First-principles data

Crystal & Space group & Functional & Formation energy relative to the convex hull [meV/atom] & Cohesive energy per atom [eV/atom] & Volumetric mass density [g/cm^3] \\
\hline
C10H24Cl3CuN & P-1 & r²SCAN+rVV10 & 57 & 4.02 & 1.54 \\